{"compound": "Pb3LaO4Cl", "space_group": "I4mm, tetragonal", "method": "r2SCAN+rVV10", "cell volume (18 atoms) [Å³]": 358.4}
{"compound": "MnCu5P", "space_group": "P4/mmm, tetragonal", "method": "SevenNet-l3i5 (machine-learned potential)", "remark": "doubtful: it relaxed to a cell whose proportions differ from the given one's by over 8%", "cell volume V (7 atoms) [Å³]": 92.05}
{"compound": "CaCoNi3O8", "space_group": "R-3m, rhombohedral", "method": "DFT-PBEsol", "unit cell volume (hexagonal axes, Z = 3) [Å³]": 441.0}
{"compound": "Eu4Be3Si3F2", "space_group": "R3m, rhombohedral", "method": "DFT-r2SCAN", "unit cell volume (hexagonal axes) [Å³]": 676.1, "number of atoms in the cell": 36}
{"compound": "Y2CS", "space_group": "P63/mmc, hexagonal", "method": "DFT-HSE06", "unit cell volume (8 atoms) [Å³]": 152.7}
{"compound": "Sr2Co3O3S2", "space_group": "Pbam, orthorhombic", "method": "PET-OMat-S (machine-learned potential)", "remark": "not the ground state", "volume of the conventional unit cell (20 atoms) [Å³]": 300.5}
{"compound": "MgGeSi2N4", "space_group": "I-4, tetragonal", "method": "PET-OMat-S (machine-learned potential)", "conventional cell volume (16 atoms) [Å³]": 186.5}
{"compound": "Na4SiCN4", "space_group": "C2/m", "method": "DFT-PBEsol", "cell volume [Å³]": 284.4, "number of formula units Z": 2}
{"compound": "CaSe2", "space_group": "Pa-3", "method": "DFT-r2SCAN", "unit cell volume (12 atoms) [Å³]": 340.3}
{"compound": "Ba3CoH5", "space_group": "I4/mcm", "method": "DFT-r2SCAN", "unit cell volume [Å³]": 635.0, "number of atoms in the cell": 36}
{"compound": "MgB2TiO6", "space_group": "R-3", "method": "MACE-MPA-0 (machine-learned potential)", "unit cell volume (hexagonal axes, 30 atoms) [Å³]": 283.4}
{"compound": "Rb3Na2NpF9", "space_group": "P-3m1, trigonal", "method": "r2SCAN+U", "volume of the conventional unit cell [Å³]": 268.9, "number of formula units Z": 1, "volume per atom [Å³]": 17.93}
{"compound": "Sc4TiCu5", "space_group": "P4/mmm, tetragonal", "method": "DFT-r2SCAN", "cell volume V [Å³]": 164.1, "number of formula units Z": 1}
{"compound": "Hf8Sn7O28(CO4)", "space_group": "Fmmm, orthorhombic", "method": "r2SCANh", "conventional cell volume (192 atoms) [Å³]": 2310}
{"compound": "Sr2Co2Ge2C", "space_group": "C2/m, monoclinic", "method": "DFT-r2SCAN", "unit cell volume (Z = 2) [Å³]": 266.4}
{"compound": "LiCo2SbSe4", "space_group": "I-42m, tetragonal", "method": "PET-OMAD-S (machine-learned potential)", "volume of the unit cell [Å³]": 348.5, "number of atoms in the cell": 16, "volume per atom [Å³]": 21.78}
{"compound": "Ca4As2HI", "space_group": "R-3m, rhombohedral", "method": "r2SCAN+SOC", "unit cell volume (hexagonal axes, 24 atoms) [Å³]": 640.0}
{"compound": "V4GaAlB4", "space_group": "Cmmm, orthorhombic", "method": "MACE-MPA-0 (machine-learned potential)", "unit cell volume [Å³]": 204.8, "number of formula units Z": 2, "volume per atom [Å³]": 10.24}
{"compound": "BaSrFe2O6", "space_group": "P4/mmm, tetragonal", "method": "r2SCAN+U", "volume of the conventional unit cell [Å³]": 119.1, "number of atoms in the cell": 10, "volume per atom [Å³]": 11.91}
{"compound": "ZrFeSb", "space_group": "F-43m, cubic", "method": "DFT-r2SCAN", "conventional cell volume [Å³]": 235.3, "number of formula units Z": 4}
{"compound": "Al2PAs", "space_group": "R3m, rhombohedral", "method": "SevenNet-l3i5 (machine-learned potential)", "volume of the conventional unit cell (hexagonal axes) [Å³]": 264.1, "number of formula units Z": 3}
{"compound": "LiAg", "space_group": "I41/amd, tetragonal", "method": "WC", "conventional cell volume [Å³]": 125.2, "number of atoms in the cell": 8}
{"compound": "TaRu2Ge", "space_group": "Fm-3m", "method": "r2SCAN+SOC", "volume of the conventional unit cell [Å³]": 234.3, "number of formula units Z": 4, "volume per atom [Å³]": 14.64}
{"compound": "TiReFeIr", "space_group": "P4mm", "method": "DFT (LDA)", "unit-cell volume [Å³]": 53.04, "number of formula units Z": 1, "volume per atom [Å³]": 13.26}
{"compound": "CoPt", "space_group": "Pm-3m, cubic", "method": "WC", "conventional cell volume (Z = 1) [Å³]": 26.32}
{"compound": "Cs5Ca10Br2Cl2F21", "space_group": "C2/m, monoclinic", "method": "DFT-r2SCAN", "unit-cell volume [Å³]": 2973, "number of formula units Z": 4}
{"compound": "BaIrAs", "space_group": "P213", "method": "r2SCAN+rVV10", "unit cell volume [Å³]": 296.3, "number of formula units Z": 4, "volume per atom [Å³]": 24.69}
{"compound": "CaNi3ZnAl", "space_group": "P-6m2, hexagonal", "method": "DFT-r2SCAN", "cell volume [Å³]": 88.44, "number of atoms in the cell": 6, "volume per atom [Å³]": 14.74}
{"compound": "rhombohedral YOF", "space_group": "R-3m", "method": "DFT-PBE", "cell volume (hexagonal axes, 18 atoms) [Å³]": 238.4}
{"compound": "Ba13Ni2In4", "space_group": "C2, monoclinic", "method": "DFT-r2SCAN", "conventional cell volume (38 atoms) [Å³]": 1883, "volume per atom [Å³]": 49.54}
{"compound": "HfTa2Mo", "space_group": "Immm, orthorhombic", "method": "DFT-r2SCAN", "cell volume [Å³]": 146.1, "number of atoms in the cell": 8, "volume per atom [Å³]": 18.26}
{"compound": "Cs2SnP2Se6", "space_group": "P21/c, monoclinic", "method": "rVV10", "volume of the conventional unit cell (44 atoms) [Å³]": 1462, "volume per atom [Å³]": 33.23}